β-trizinc bis(orthophosphate), temperature: 300
functional: DFT-r2SCAN
κ_L along c at 300 K (r2SCAN-BTE): 1.60 W m-1 K-1

trigonal KZr2Ni2BiSb2 in No. 156, temperature: 300
functional: DFT-r2SCAN
κ_L along c at 300 K (r2SCAN-BTE): 1.25 W m-1 K-1

CuAsTeSe in P21/c, temperature: 300
functional: r²SCAN+rVV10
κ_L along c at 300 K (r2SCAN-BTE): 3.57 W m-1 K-1

BaGeSi in Pnma, temperature: 300
functional: DFT-r2SCAN
κ_L along c at 300 K (r2SCAN-BTE): 1.12 W m-1 K-1

PoSe2 in P-3m1, temperature: 300
functional: r²SCAN+rVV10
κ_L along c at 300 K (r2SCAN-BTE): 1.47 W m-1 K-1

HgTeO4 in C2/c, temperature: 300
functional: DFT-r2SCAN
κ_L along c at 300 K (r2SCAN-BTE): 8.03 W m-1 K-1

rhombohedral ordered Ga0.2Al0.8As in No. 160, temperature: 300
functional: DFT-r2SCAN
κ_L along c at 300 K (r2SCAN-BTE): 28.10 W m-1 K-1

Ba3MgTa2O9 in P63/mmc, temperature: 300
functional: DFT-r2SCAN
κ_L along c at 300 K (r2SCAN-BTE): 3.19 W m-1 K-1

orthorhombic BaYbHf2O6 in No. 31, temperature: 300
functional: DFT-r2SCAN
κ_L along c at 300 K (r2SCAN-BTE): 3.66 W m-1 K-1

K2TlAsTe3 in P213, temperature: 300
functional: r²SCAN+rVV10
κ_L along c at 300 K (r2SCAN-BTE): 0.31 W m-1 K-1

rhombohedral ScSbPo3 in No. 160, temperature: 300
functional: r²SCAN+rVV10
κ_L along c at 300 K (r2SCAN-BTE): 1.09 W m-1 K-1

tetragonal CuZnAuSiTe4 in No. 82, temperature: 300
functional: r²SCAN+rVV10
κ_L along c at 300 K (r2SCAN-BTE): 0.82 W m-1 K-1

orthorhombic Bi2WO6 (bismuth tungsten oxide) in No. 41, temperature: 300
functional: DFT-r2SCAN
κ_L along c at 300 K (r2SCAN-BTE): 2.39 W m-1 K-1

rhombohedral Lu6MoO12 in R-3, temperature: 300
functional: DFT-r2SCAN
κ_L along c at 300 K (r2SCAN-BTE): 3.63 W m-1 K-1

TaPtAl in F-43m, temperature: 300
functional: DFT-r2SCAN
κ_L along c at 300 K (r2SCAN-BTE): 57.91 W m-1 K-1